compound & space group & system & theory & cubic force at classical thermal amplitudes (% of harmonic) & four-phonon percentage of the total scattering rate of heat-carrying phonons & coherence contribution to lattice thermal conductivity in percent \\
\hline
monoclinic Cr2P4O13 (chromium(III) tetraphosphate) & #14 & 600 K & r2SCAN+U & 18 & 31 & 51 \\
monoclinic LaAuO3 (lanthanum gold oxide) & #11 & 300 K & DFT (r2SCAN) & 16 & 3 & 2 \\
CaCu(SeO3)2 & C2/c & at 300 K & DFT (r2SCAN) & 16 & 8 & 10 \\
tetragonal HfZr2Pd4Sb4 (hafnium zirconium palladium antimonide) & #121 & 600 K & DFT (r2SCAN) & 21 & 6 & 4 \\
orthorhombic ZnCu2GeSe2S2 & #42 & 300 K & DFT (r2SCAN) & 21 & 14 & 2 \\
AgAlO2 & Pna21 & at 300 K & DFT (r2SCAN) & 17 & 28 & 28 \\
BaGdF5 & C2/c & at 300 K & DFT (r2SCAN) & 19 & 17 & 18 \\
rhombohedral CaMnSe2 (calcium manganese selenide) & #166 & 300 K & DFT (r2SCAN) & 21 & 23 & 8 \\
monoclinic Pb2SrO2Se & #11 & 300 K & DFT (r2SCAN) & 20 & 13 & 11 \\
cubic Ba2CaFeO6 (barium calcium iron oxide) & #225 & 600 K & r2SCAN+U & 27 & 18 & 14 \\
calcite-type zinc carbonate & - & 600 K & DFT (r2SCAN) & 18 & 18 & 18 \\
monoclinic CaGeO3 (calcium metagermanate) & #15 & 600 K & DFT (r2SCAN) & 23 & 17 & 26 \\